μ-Fe7Nb6 / DFT (r2SCAN) / unit cell volume (hexagonal axes) 565.0 Å³ / number of formula units Z 3
Li6GaSi (R3m) / DFT (r2SCAN) / unit cell volume (hexagonal axes, 24 atoms) 365.0 Å³